DFT results

Task: estimate the HSE06 result for post-perovskite CaPtO3.
Answer: bulk modulus 170 GPa